Calculated properties

When Zr4AlC2Sb [P-6m2] is calculated with r²SCAN, the shear modulus is 81.6 GPa, the Young's modulus is 204 GPa, the Poisson ratio is 0.25, the density is 6.31 g/cm³, the hydrostatic bulk modulus is 134 GPa and the universal anisotropy index is 0.11.

When Y2MnCoSn2 [P2_1/m] is calculated with r²SCAN, the shear modulus is 46 GPa and the Young's modulus is 114 GPa.